DFT results

[r2SCAN+SOC] O2 Ta1 (I4_1/a, #88), n-type carriers (remark: The undoped crystal's own electrons and holes change the coefficient by 10 μV/K or more up to 10¹⁹ per cm³ at 600 K and up to 10²⁰ at 900 K, and the second set's often at heavier doping and lower temperature too. Those values hang on the gap, and on giving electrons and holes the same relaxation time. r2SCAN usually makes a gap too narrow. HSE06 gives these bands a gap of 1.07 eV): (S²σ/τ)_max at room temperature = 9.9 ×10¹⁰ W/(m K² s), (S²σ/τ)_max at T = 600 K = 32 ×10¹⁰ W/(m K² s), (S²σ/τ)_max at T = 900 K = 56 ×10¹⁰ W/(m K² s)
[r2SCAN+SOC] O8 Sr2 Zr3 (C2/m, #12), n-type carriers: (S²σ/τ)_max at room temperature = 6.2 ×10¹⁰ W/(m K² s), (S²σ/τ)_max at T = 600 K = 19 ×10¹⁰ W/(m K² s), (S²σ/τ)_max at T = 900 K = 34 ×10¹⁰ W/(m K² s)
[r2SCAN+SOC] Sr4MgRe2O12 (R-3m), electrons: (S²σ/τ)_max at room temperature = 22 ×10¹⁰ W/(m K² s), (S²σ/τ)_max at T = 600 K = 28 ×10¹⁰ W/(m K² s), (S²σ/τ)_max at T = 900 K = 28 ×10¹⁰ W/(m K² s)
[r2SCAN+SOC] AgScTe2 (P-3m1), holes (remark: The undoped crystal's own electrons and holes change the coefficient by 10 μV/K or more up to 10¹⁸ per cm³ at 300 K, up to 10¹⁹ at 600 K and up to 10²⁰ at 900 K, and the second set's often at heavier doping and lower temperature too. Those values hang on the gap, and on giving electrons and holes the same relaxation time. r2SCAN usually makes a gap too narrow. HSE06 gives these bands a gap of 0.52 eV): maximum PF/τ at room temperature with a Seebeck coefficient of at least 100 μV/K in magnitude = 2.0 ×10¹⁰ W/(m K² s)
[r2SCAN+SOC] B1 Cl2 O3 Rb1 Zn2 (R32, #155), positive charge carriers (holes): (S²σ/τ)_max at room temperature = 13 ×10¹⁰ W/(m K² s), (S²σ/τ)_max at T = 600 K = 21 ×10¹⁰ W/(m K² s), (S²σ/τ)_max at T = 900 K = 22 ×10¹⁰ W/(m K² s)
[r2SCAN+SOC] CaAs3 (P-1), holes (remark: The undoped crystal's own electrons and holes change the coefficient by 10 μV/K or more up to 10¹⁹ per cm³ at 300 K, up to 10²⁰ at 600 K and up to 10²⁰ at 900 K, and the second set's often at heavier doping and lower temperature too. Those values, of which some even have their sign reversed, hang on the overlap, and on giving electrons and holes the same relaxation time. r2SCAN can close a real gap): (S²σ/τ)_max at room temperature = 8.5 ×10¹⁰ W/(m K² s), (S²σ/τ)_max at T = 600 K = 22 ×10¹⁰ W/(m K² s), (S²σ/τ)_max at T = 900 K = 32 ×10¹⁰ W/(m K² s)
[HSE06+SOC] ordered Ba0.25Sr0.75O (Cmmm, #65), n-type carriers: (S²σ/τ)_max at room temperature = 9.0 ×10¹⁰ W/(m K² s), (S²σ/τ)_max at T = 600 K = 28 ×10¹⁰ W/(m K² s), (S²σ/τ)_max at T = 900 K = 53 ×10¹⁰ W/(m K² s)
[r2SCAN+SOC] O2 Sb1 (Pna2_1, #33), positive charge carriers (holes): (S²σ/τ)_max at room temperature = 8.7 ×10¹⁰ W/(m K² s), (S²σ/τ)_max at T = 600 K = 17 ×10¹⁰ W/(m K² s), (S²σ/τ)_max at T = 900 K = 19 ×10¹⁰ W/(m K² s)